r²SCAN predicts that chalcopyrite CuBS2 (temperature: 600, carriers: electrons, doping: 19) has an AMSET n-type PF_best/PF_worst at 600 K and the optimal doping for the best axis of 1.2, a maximum figure of merit zT under electron doping at 600 K using an assumed lattice thermal conductivity of 0.62, an electron DP constant of 3.3 eV, an electronic dielectric constant supplied to AMSET of 7.8, an εs (AMSET input) of 9.1 and an effective polar-mode energy Epo of 65 meV.